Simulation summary

crystal & space group & functional & result \\
\hline
SnSi2 & I41/amd & PET-OMAD-S (machine-learned potential) & volume of the unit cell (Z = 4) 233.5 Å³; volume per atom 19.46 Å³ \\
Li2NbVS4 & No. 51 & r2SCAN+rVV10 & volume of the unit cell (16 atoms) 243.5 Å³ \\
LiAgNb2O6 & No. 146 & GGA-PBEsol & volume of the unit cell (hexagonal axes) 344.0 Å³; number of formula units Z 3 \\
HfSnO4 & No. 88 & r²SCAN & volume of the unit cell (24 atoms) 269.9 Å³ \\
hexagonal Pd2Ge & No. 189 & MS0 & volume of the unit cell 131.8 Å³; number of atoms in the cell 9 \\
L10 FePd & No. 123 & DFT-LDA & volume of the unit cell (Z = 1) 25.54 Å³; volume per atom 12.77 Å³ \\
Cs3LaNp2Te6 & No. 12 & r2SCAN+rVV10 & volume of the unit cell 1001 Å³; number of formula units Z 2 \\
Ni4Ag3 & No. 139 & GGA-PBEsol & volume of the unit cell (Z = 2) 183.2 Å³ \\
GaIn3As3Sb & P3m1 & GGA-PBEsol & volume of the unit cell (8 atoms) 226.8 Å³; volume per atom 28.35 Å³ \\
Ca3RuAg & No. 204 & r²SCAN & volume of the unit cell (40 atoms) 1180 Å³ \\
CuAg4 & No. 71 & MACE-MPA-0 (machine-learned potential) & volume of the unit cell (10 atoms) 169.2 Å³; volume per atom 16.92 Å³ \\
ThSc2 & No. 166 & r²SCAN & volume of the unit cell (hexagonal axes, Z = 3) 243.8 Å³ \\